Computed values

Cd$_{3}$Hg$_{3}$S$_{2}$Se$_{4}$ (P1, no. 1)
functional: GAM
cell volume (Z = 1): 366.5 Å³
volume per atom: 30.54 Å³